First-principles data

titanium gallium nitride (Ti₂GaN) (P6₃/mmc) / r²SCAN+rVV10 / magnetic moment: 0.00 μB per formula unit
ZrTi₂TaVN₅ (Imm2) / SCAN (remark: another spin order may be lower) / magnetic moment: 1.99 μB per formula unit